Be$_4$NiFe$_2$Si$_2$ (space group Fddd) | DFT (r2SCAN) | net magnetic moment: 0.00 μB/formula unit